Compound	Space group	Functional	net magnetic moment μ [μ_B/atom]
Fe6BP	C2	r2SCAN	1.81